DFT (r2SCAN) run on V3Ru3Ir2 (space group Pmmm) finished: formation energy relative to the convex hull = 76 meV per atom, cohesive energy = 6.22 eV per atom, density of states at the Fermi energy = 0.89 per eV per atom, Sommerfeld parameter γ from the bare DOS at EF = 16.72 mJ/(mol K²), theoretical density = 12.8 g/cm^3, heat of formation with spin-orbit effects included = -0.333 eV per atom
DFT (r2SCAN) run on Ti2TaPt5 (space group Ibam) finished: formation energy relative to the convex hull = 28 meV per atom, cohesive energy = 6.63 eV per atom, density of states at the Fermi energy = 0.44 per eV per atom, Sommerfeld parameter γ from the bare DOS at EF = 8.24 mJ/(mol K²), theoretical density = 16.54 g/cm^3, heat of formation with spin-orbit effects included = -0.905 eV per atom
a learned potential, harmonic, on a structure that the potential relaxed and DFT didn't run on KBa15Sr7GdAs16 (space group P1) finished: upper-to-lower edge frequency ratio of the lowest phonon band gap (machine-learning potential, 1 if no gap) = 1, zero-point vibrational energy (ZPVE) from a machine-learning interatomic potential = 19.0 meV per atom, S_vib (298 K, MLIP) = 1844 J/(mol K)
PBEsol+DMFT run on layered perovskite distrontium ruthenate(001) slab (Sr2RuO4), 19.0 Å slab finished: γ = 18.823 mJ/(mol K²)
DFT (r2SCAN) run on Ca4Zn3Ga5 (space group Pm) finished: formation energy relative to the convex hull = 2 meV per atom, cohesive energy = 2.76 eV per atom, density of states at the Fermi energy = 0.34 per eV per atom, Sommerfeld parameter γ from the bare DOS at EF = 9.5 mJ/(mol K²), theoretical density = 4.71 g/cm^3
PBEsol+DMFT run on Zr4CoPd (space group P4/mmm) finished: γ = 20.250 mJ/(mol K²)
DFT (r2SCAN) run on HfNi4B4 (space group P42/nmc) finished: formation energy relative to the convex hull = 123 meV per atom, cohesive energy = 5.95 eV per atom, density of states at the Fermi energy = 0.44 per eV per atom, Sommerfeld parameter γ from the bare DOS at EF = 9.36 mJ/(mol K²), theoretical density = 9.05 g/cm^3, heat of formation with spin-orbit effects included = -0.424 eV per atom
DFT (r2SCAN) run on Sr2CuAl2 (space group Immm) finished: formation energy relative to the convex hull = 101 meV per atom, cohesive energy = 3.09 eV per atom, density of states at the Fermi energy = 0.60 per eV per atom, Sommerfeld parameter γ from the bare DOS at EF = 7.05 mJ/(mol K²), theoretical density = 3.71 g/cm^3
r2SCAN, harmonic, at constant volume run on Sc2TiN3 (space group C2/m), element: Ti finished: isochoric heat capacity at 298 K from r2SCAN harmonic lattice dynamics = 110.4 J/(mol K)
DFT (r2SCAN) run on W9CoAl3C3 (space group P63/mmc) finished: formation energy relative to the convex hull = 73 meV per atom, cohesive energy = 6.98 eV per atom, density of states at the Fermi energy = 0.44 per eV per atom, Sommerfeld parameter γ from the bare DOS at EF = 16.6 mJ/(mol K²), theoretical density = 14.4 g/cm^3, heat of formation with spin-orbit effects included = -0.085 eV per atom
DFT (r2SCAN) run on Ta8WMo2 (space group C2/m) finished: formation energy relative to the convex hull = 7 meV per atom, cohesive energy = 7.64 eV per atom, density of states at the Fermi energy = 0.82 per eV per atom, Sommerfeld parameter γ from the bare DOS at EF = 21.3 mJ/(mol K²), theoretical density = 15.9 g/cm^3, heat of formation with spin-orbit effects included = -0.108 eV per atom
DFT (r2SCAN) run on PdAu (space group Pmma) finished: formation energy relative to the convex hull = 28 meV per atom, cohesive energy = 3.84 eV per atom, density of states at the Fermi energy = 0.56 per eV per atom, Sommerfeld parameter γ from the bare DOS at EF = 2.64 mJ/(mol K²), theoretical density = 15.52 g/cm^3, heat of formation with spin-orbit effects included = -0.093 eV per atom